Q: What does r2SCAN give for Ti₆Al₂O [P3̄m1]?
A: The total magnetic moment is 0.00 μB per formula unit.